Calculated properties

According to r2SCAN+rVV10, As2NiRb2 [Cmcm] has a volume of the unit cell (Z = 4) of 562.8 Å³ and a volume per atom of 28.14 Å³.

At the PET-OMAD-S (machine-learned potential) level, CaC2-type lutetium dicarbide shows a volume of the unit cell of 73.22 Å³ and a number of atoms in the cell of 6.

According to MACE-MPA-0 (machine-learned potential), CuNbZn2 [Cmmm] has a cell volume of 116.6 Å³ and a number of formula units Z of 2.

According to r2SCAN+D3(BJ)-ATM, Al4Sc5Y [P4/mmm] has a unit cell volume (Z = 1) of 208.7 Å³ and a volume per atom of 20.87 Å³.

According to DFT (PBEsol), BaLaGe2 [Cmcm] has a cell volume V of 462.7 Å³, a number of formula units Z of 4 and a volume per atom of 28.92 Å³.

At the r2SCAN+rVV10 level, Cl8Pb2TlY [P2/m] shows a unit cell volume (12 atoms) of 377.3 Å³ and a volume per atom of 31.44 Å³.

At the r2SCAN meta-GGA level, spinel Lu2MgS4 shows a unit cell volume (Z = 8) of 1317 Å³.

According to r2SCAN meta-GGA, IrSc4 [P-1] has a cell volume V of 108.3 Å³, a number of atoms in the cell of 5 and a volume per atom of 21.66 Å³.

At the DFT (PBE) level, CNbTi [P3m1] shows a cell volume (Z = 1) of 40.77 Å³.

According to HSE06 hybrid DFT, As2In3N [P3m1] has a unit cell volume (Z = 1) of 142.8 Å³.

At the MACE-MPA-0 (machine-learned potential) level, PtTi2 [Fm-3m] shows a unit cell volume (12 atoms) of 228.2 Å³.

According to DFT (PBE), Ag3Se2Tl [C2/m] has a unit cell volume of 591.1 Å³ and a number of atoms in the cell of 24.

According to r2SCAN meta-GGA, Nb3S6V [P6_322] has a volume of the unit cell (20 atoms) of 356.0 Å³.

At the WC level, B2 RuV [Pm-3m] shows a unit cell volume (2 atoms) of 26.36 Å³ and a volume per atom of 13.18 Å³.

At the GFN1-xTB (tight binding) level, CGeSi6 [R3m] shows a cell volume V (hexagonal axes) of 476.9 Å³ and a number of atoms in the cell of 24.

According to r2SCAN meta-GGA, CrRh6Ru2 [C2/m] has a unit cell volume (18 atoms) of 241.9 Å³.

According to DFT (PBEsol), MoSi4Ti [F222] has a cell volume V of 324.3 Å³ and a number of formula units Z of 4.

According to revPBE, AgAu3O2 [R-3m] has a volume of the unit cell (hexagonal axes) of 339.1 Å³, a number of formula units Z of 3 and a volume per atom of 18.84 Å³.

According to DFT (PBEsol), CrVP2 [Imm2] has a cell volume of 99.81 Å³ and a number of formula units Z of 2.

At the r2SCAN meta-GGA level, La2Ir2In [C2/c] shows a cell volume V of 477.0 Å³, a number of formula units Z of 4 and a volume per atom of 23.85 Å³.

At the DFT (PBE) level, VWZr [Amm2] shows a conventional cell volume (Z = 8) of 423.4 Å³.

According to DFT (PBEsol), AgCuIn4Ni6 [I4/mmm] has a unit-cell volume of 335.3 Å³ and a number of atoms in the cell of 24.

At the r2SCAN meta-GGA level, Y4Au3ZnPb4 [P-43m] shows a volume of the conventional unit cell (Z = 1) of 312.0 Å³.

According to DFT (PBE), Ge7Sn [P3m1] has a cell volume of 203.9 Å³, a number of formula units Z of 1 and a volume per atom of 25.49 Å³.

At the r2SCAN meta-GGA level, BiMg3N [P6_3/mmc] shows a conventional cell volume of 354.4 Å³, a number of formula units Z of 4 and a volume per atom of 17.72 Å³.

According to CHGNet 0.3.0 (machine-learned potential), cubic SrTiO3 [Pm-3m] has a conventional cell volume of 61.35 Å³, a number of atoms in the cell of 5 and a volume per atom of 12.27 Å³.

At the r2SCAN+U level, Cu5Mn2(PO4)4(OH)2 [P-1] shows a volume of the unit cell (Z = 1) of 327.7 Å³.

At the HSEsol level, TiNbMoSi5 [P4/mmm] shows a cell volume of 112.7 Å³, a number of formula units Z of 1 and a volume per atom of 14.09 Å³.

According to r2SCAN meta-GGA, Ag5InSr [I-4m2] has a volume of the conventional unit cell (14 atoms) of 293.8 Å³ and a volume per atom of 20.98 Å³.

According to DFT (PBE), Co2LiSe4 [P-3m1] has a volume of the unit cell (7 atoms) of 121.1 Å³ and a volume per atom of 17.30 Å³.

At the r2SCAN meta-GGA level, Ca3AgSn3 [C2/m] shows a unit cell volume of 784.0 Å³, a number of atoms in the cell of 28 and a volume per atom of 28.00 Å³.

At the r2SCAN meta-GGA level, RbYSTe [R3m] shows a unit cell volume (hexagonal axes) of 385.5 Å³ and a number of formula units Z of 3.